Computed values

[r²SCAN] CuAuBe4 (F-43m): E_above_hull = 0.0 meV per atom, energy of cohesion = 3.93 eV/atom, total density of states (TDOS) at EF = 0.13 per eV per atom, unrenormalized Sommerfeld coefficient γ0 = 1.80 mJ/(mol K²), ρ = 8.37 g/cc, heat of formation with spin-orbit effects included = -0.195 eV/atom
[r²SCAN] Cu3Sn with Zn on 4 of 10 Sn sites: volume change on formation from the elements = -6.76 %, energy of formation ΔEf = -0.0219 eV/atom, energy with respect to the most stable combination of other phases = 0.016 eV/atom
[r²SCAN] Y4Pt2Ag (R-3m): E_above_hull = 55 meV per atom, energy of cohesion = 5.25 eV/atom, total density of states (TDOS) at EF = 0.66 per eV per atom, unrenormalized Sommerfeld coefficient γ0 = 10.85 mJ/(mol K²), ρ = 8.35 g/cc, heat of formation with spin-orbit effects included = -0.856 eV/atom
[r²SCAN] CaFe2Al3 (Cmcm): E_above_hull = 77 meV per atom, energy of cohesion = 3.92 eV/atom, total density of states (TDOS) at EF = 0.42 per eV per atom, unrenormalized Sommerfeld coefficient γ0 = 5.94 mJ/(mol K²), ρ = 3.67 g/cc
[r2SCAN+rVV10] ZrNiBi (Cmcm): E_above_hull = 52 meV per atom, energy of cohesion = 4.89 eV/atom, total density of states (TDOS) at EF = 0.55 per eV per atom, unrenormalized Sommerfeld coefficient γ0 = 3.87 mJ/(mol K²), ρ = 9.08 g/cc, heat of formation with spin-orbit effects included = -0.409 eV/atom
[r²SCAN] YPdAuZn (R3m): E_above_hull = 70 meV per atom, energy of cohesion = 4.01 eV/atom, total density of states (TDOS) at EF = 0.50 per eV per atom, unrenormalized Sommerfeld coefficient γ0 = 4.72 mJ/(mol K²), ρ = 9.83 g/cc, heat of formation with spin-orbit effects included = -0.740 eV/atom
[r²SCAN] Zr6CuGa2 (P-62m): E_above_hull = 39 meV per atom, energy of cohesion = 5.21 eV/atom, total density of states (TDOS) at EF = 1.01 per eV per atom, unrenormalized Sommerfeld coefficient γ0 = 21.42 mJ/(mol K²), ρ = 6.85 g/cc
[r2SCAN+rVV10] non-crystalline Ge16Se57S27 (at.%) (remark: a learned potential made the glass): S_vib at T = 300 K = 4.67 k_B per atom, zero-point energy = 31.9 meV per atom
[r2SCAN+U] CoVO3 (P-1): entropy of lattice vibrations at 50 K = 3.0 J/(mol K), entropy of lattice vibrations at 100 K = 16.0 J/(mol K), entropy of lattice vibrations at 200 K = 52.5 J/(mol K), entropy of lattice vibrations at 298 K = 86.0 J/(mol K), entropy of lattice vibrations at 600 K = 160.5 J/(mol K), entropy of lattice vibrations at 1000 K = 221.5 J/(mol K)
[r2SCAN+rVV10] K4FeSe4 (P42/nmc): E_above_hull = 65 meV per atom, energy of cohesion = 3.22 eV/atom, total density of states (TDOS) at EF = 0.40 per eV per atom, unrenormalized Sommerfeld coefficient γ0 = 8.55 mJ/(mol K²), ρ = 3.10 g/cc
[r²SCAN] Sr2Al3Si (R-3m): E_above_hull = 97 meV per atom, energy of cohesion = 3.47 eV/atom, total density of states (TDOS) at EF = 0.42 per eV per atom, unrenormalized Sommerfeld coefficient γ0 = 5.88 mJ/(mol K²), ρ = 3.51 g/cc
[r²SCAN] YMgAgZn (F-43m): E_above_hull = 2 meV per atom, energy of cohesion = 2.87 eV/atom, total density of states (TDOS) at EF = 0.45 per eV per atom, unrenormalized Sommerfeld coefficient γ0 = 4.24 mJ/(mol K²), ρ = 5.84 g/cc
[PBEsol+DMFT] Cd4Cu2S5O (C2/m): γel = 2.00 mJ/(mol K²)
[r²SCAN] Ti2VNi12Al (P-6m2): E_above_hull = 5 meV per atom, energy of cohesion = 4.99 eV/atom, total density of states (TDOS) at EF = 0.18 per eV per atom, unrenormalized Sommerfeld coefficient γ0 = 6.9 mJ/(mol K²), ρ = 8.19 g/cc
[PET-MAD, harmonic, at constant volume, on a structure that the potential relaxed and DFT didn't] ScWAs3 (Cm): lattice specific heat Cv at 298 K (harmonic phonons, ML potential) = 117.5 J/(mol K)
[r2SCAN+U] AgCr(PO4)2 (P-1): isochoric molar heat capacity at 50 K = 29 J/(mol K), isochoric molar heat capacity at 100 K = 77 J/(mol K), isochoric molar heat capacity at 200 K = 152 J/(mol K), isochoric molar heat capacity at 298 K = 198 J/(mol K), isochoric molar heat capacity at 600 K = 262 J/(mol K), isochoric molar heat capacity at 1000 K = 284 J/(mol K)
[r²SCAN] LaCoAl (P21/c): E_above_hull = 64 meV per atom, energy of cohesion = 4.39 eV/atom, total density of states (TDOS) at EF = 0.59 per eV per atom, unrenormalized Sommerfeld coefficient γ0 = 4.20 mJ/(mol K²), ρ = 5.91 g/cc
[PBEsol+DMFT] MnCoN2 (P-4m2), 1 + 1 superlattice: γel = 13.060 mJ/(mol K²)
[r²SCAN] Sc6Ni7Zn16 (Fm-3m): E_above_hull = 5 meV per atom, energy of cohesion = 3.15 eV/atom, total density of states (TDOS) at EF = 0.57 per eV per atom, unrenormalized Sommerfeld coefficient γ0 = 39.2 mJ/(mol K²), ρ = 6.80 g/cc
[r2SCAN, harmonic, at constant volume] MnGaAl2 (I4/mmm): r2SCAN harmonic phonon heat capacity at 298 K = 90.8 J/(mol K)
[r²SCAN] MnHC2O3 (P21/c): entropy of lattice vibrations at 50 K = 8.4 J/(mol K), entropy of lattice vibrations at 100 K = 29.4 J/(mol K), entropy of lattice vibrations at 200 K = 72.1 J/(mol K), entropy of lattice vibrations at 298 K = 108.5 J/(mol K), entropy of lattice vibrations at 600 K = 193.2 J/(mol K), entropy of lattice vibrations at 1000 K = 267.4 J/(mol K)
[PBEsol+DMFT] Sc3Pd2Ga3Si (P-62m): γel = 6.408 mJ/(mol K²)
[r²SCAN] LaCoGeSi (P21/m): E_above_hull = 5 meV per atom, energy of cohesion = 5.01 eV/atom, total density of states (TDOS) at EF = 0.44 per eV per atom, unrenormalized Sommerfeld coefficient γ0 = 4.16 mJ/(mol K²), ρ = 6.70 g/cc
[r²SCAN] YAu6Ga (C2/m): E_above_hull = 54 meV per atom, energy of cohesion = 3.83 eV/atom, total density of states (TDOS) at EF = 0.28 per eV per atom, unrenormalized Sommerfeld coefficient γ0 = 5.28 mJ/(mol K²), ρ = 15.05 g/cc, heat of formation with spin-orbit effects included = -0.397 eV/atom